DFT results

compound	symmetry	method	remark	result
Y2Zn4Ga3Al	P-4m2	DFT-r2SCAN	-	stiffness matrix element C11 156 GPa; stiffness matrix element C12 44.0 GPa; stiffness matrix element C13 60.5 GPa; stiffness matrix element C33 153 GPa; stiffness matrix element C44 63.4 GPa; stiffness matrix element C66 56.4 GPa
La4NiS7	C2/m, #12	DFT-r2SCAN	-	stiffness matrix element C46 -7.7 GPa
La2ZnNiO6	C2/m, #12	r2SCAN+U	elastically unstable	stiffness matrix element C11 298 GPa; stiffness matrix element C12 112 GPa; stiffness matrix element C13 123 GPa; stiffness matrix element C22 303 GPa; stiffness matrix element C23 115 GPa; stiffness matrix element C33 274 GPa
Ba2CaCu2HgO6	P4/mmm	DFT-r2SCAN	-	stiffness matrix element C11 189 GPa; stiffness matrix element C12 83.1 GPa; stiffness matrix element C13 38.3 GPa; stiffness matrix element C33 124 GPa; stiffness matrix element C44 13.5 GPa; stiffness matrix element C66 69.6 GPa
Sr2IrCuAl4	Amm2, #38	DFT-r2SCAN	-	stiffness matrix element C11 123 GPa; stiffness matrix element C12 44.6 GPa; stiffness matrix element C13 31.2 GPa; stiffness matrix element C22 143 GPa; stiffness matrix element C23 23.1 GPa; stiffness matrix element C33 84.6 GPa
RhGe13Si17P	Pm, #6	DFT-r2SCAN	-	stiffness matrix element C11 150 GPa; stiffness matrix element C12 63.1 GPa; stiffness matrix element C13 56.2 GPa; stiffness matrix element C22 174 GPa; stiffness matrix element C23 29.0 GPa; stiffness matrix element C33 174 GPa
VP2O6	C2/c, #15	r2SCAN+U	-	stiffness matrix element C44 49.2 GPa; stiffness matrix element C55 44.9 GPa; stiffness matrix element C66 85.7 GPa; stiffness matrix element C15 1.5 GPa; stiffness matrix element C25 -9.0 GPa; stiffness matrix element C35 -23.0 GPa
Hf2VAl3	R-3m, #166	DFT-r2SCAN	-	stiffness matrix element C11 254 GPa; stiffness matrix element C12 60.7 GPa; stiffness matrix element C13 65.6 GPa; stiffness matrix element C33 260 GPa; stiffness matrix element C44 116 GPa; stiffness matrix element C14 7.6 GPa
ordered IrGe0.75Si0.25	Pm, #6	DFT-r2SCAN	-	stiffness matrix element C11 405 GPa; stiffness matrix element C12 160 GPa; stiffness matrix element C13 130 GPa; stiffness matrix element C22 193 GPa; stiffness matrix element C23 167 GPa; stiffness matrix element C33 290 GPa
Ca2NiTaO6	P2_1/m, #11	r2SCAN+U	-	stiffness matrix element C44 96.4 GPa; stiffness matrix element C55 25.3 GPa; stiffness matrix element C66 85.2 GPa; stiffness matrix element C15 0.7 GPa; stiffness matrix element C25 -8.9 GPa; stiffness matrix element C35 17.0 GPa
BaTiF6	R-3m, #166	DFT-r2SCAN	-	stiffness matrix element C11 104 GPa; stiffness matrix element C12 43.8 GPa; stiffness matrix element C13 28.2 GPa; stiffness matrix element C33 120 GPa; stiffness matrix element C44 18.3 GPa; stiffness matrix element C14 -1.8 GPa
Y4GeAsSe2	P2/m, #10	DFT-r2SCAN	-	stiffness matrix element C46 16.8 GPa